Simulation summary

## orthorhombic Nb4VB6 (Cmmm)
DFT-r2SCAN results
unscreened Drude plasma frequency ħω_p: 4.54 eV
smallest principal Drude plasma energy ħω_p: 4.16 eV
lowest-energy plasmon: 22.85 eV
αs (opaque sample): 42 %
T_lum (film thickness 10 nm): 23 %
spectral width of the hyperbolic regime: 0.00 eV

## Nb2VGe2 (P4/mbm)
DFT-r2SCAN results
unscreened Drude plasma frequency ħω_p: 2.93 eV
smallest principal Drude plasma energy ħω_p: 2.84 eV
lowest-energy plasmon: 19.85 eV
αs (opaque sample): 43 %
T_lum (film thickness 10 nm): 24 %
spectral width of the hyperbolic regime: 0.00 eV